DFT results

compound; space group; functional; remark; result
hexagonal CuSm3SiS7; #173; DFT-r2SCAN; signs depend on the cell's orientation; "piezoelectric strain tensor component d14 -1.9 pC/N; piezoelectric strain tensor component d15 -6.4 pC/N; piezoelectric strain tensor component d31 -7.0 pC/N; piezoelectric strain tensor component d33 15.2 pC/N"
monoclinic BeSiAsP; #9; DFT-r2SCAN; signs depend on the cell's orientation; "piezoelectric strain tensor component d11 -0.3 pC/N; piezoelectric strain tensor component d12 -0.1 pC/N; piezoelectric strain tensor component d13 0.0 pC/N; piezoelectric strain tensor component d15 2.1 pC/N; piezoelectric strain tensor component d24 -2.1 pC/N; piezoelectric strain tensor component d26 0.1 pC/N"
Sr4Zr4O11; P1; DFT-r2SCAN; signs depend on the cell's orientation; "piezoelectric strain tensor component d21 0.0 pC/N; piezoelectric strain tensor component d22 2.6 pC/N; piezoelectric strain tensor component d23 -0.1 pC/N; piezoelectric strain tensor component d24 -2.9 pC/N; piezoelectric strain tensor component d25 -1.1 pC/N; piezoelectric strain tensor component d26 2.5 pC/N"
BiTaO4; Pnc2; DFT-r2SCAN; signs depend on the cell's orientation; "piezoelectric strain tensor component d15 114 pC/N; piezoelectric strain tensor component d24 86.8 pC/N; piezoelectric strain tensor component d31 -1.8 pC/N; piezoelectric strain tensor component d32 6.5 pC/N; piezoelectric strain tensor component d33 11.9 pC/N"
BaLuCuFeO5; P4mm; r2SCAN+U and HSE06; signs depend on the cell's orientation; "piezoelectric strain tensor component d15 9.0 pC/N; piezoelectric strain tensor component d31 -4.1 pC/N; piezoelectric strain tensor component d33 28.3 pC/N"
orthorhombic ordered Mg0.5Cd0.5Te; #38; r2SCAN+rVV10 and r2SCAN; signs depend on the cell's orientation; "piezoelectric strain tensor component d15 3.6 pC/N; piezoelectric strain tensor component d24 -4.4 pC/N; piezoelectric strain tensor component d31 1.0 pC/N; piezoelectric strain tensor component d32 -1.3 pC/N; piezoelectric strain tensor component d33 0.1 pC/N"
trigonal RhMgF6; #149; r2SCAN and HSE06; signs depend on the cell's orientation; "piezoelectric strain tensor component d14 -7.2 pC/N; piezoelectric strain tensor component d22 3.1 pC/N"
triclinic In3ZnAsTe4; #1; r2SCAN+rVV10 and r2SCAN; signs depend on the cell's orientation; "piezoelectric strain tensor component d11 -0.1 pC/N; piezoelectric strain tensor component d12 -1.2 pC/N; piezoelectric strain tensor component d13 1.7 pC/N; piezoelectric strain tensor component d14 2.5 pC/N; piezoelectric strain tensor component d15 1.3 pC/N; piezoelectric strain tensor component d16 -0.9 pC/N"